{"compound": "cubic Ba2EuSbO6", "space_group": "Fm-3m", "method": "r2SCANh", "spin moment of Eu [μB]": 5.89}